VOF (P41212) by r2SCAN+D3(BJ)-ATM → total spin moment 2.00 μB/formula unit
FeCoPt2Ni3 (P2/m) by v2-sregTM (remark: another spin order may be lower) → total spin moment 7.30 μB/formula unit
Ce2STeH2 (P-3m1) by PBEsol+SOC (remark: another spin order may be lower) → total spin moment 1.91 μB/formula unit
CsRh2Te2 (I4/mmm) by DFT-PBE → total spin moment 0.63 μB/formula unit
CeRu2B2 (Fddd) by DFT (r2SCAN) → total spin moment 0.00 μB/formula unit
NbRuFe4 (F-43m) by AM05 → total spin moment 7.79 μB/formula unit
TiFe2P2 (I4/mmm) by DFT (r2SCAN) → total spin moment 0.00 μB/formula unit
TlNbS3 (Cmc21) by DFT (r2SCAN) → total spin moment 0.00 μB/formula unit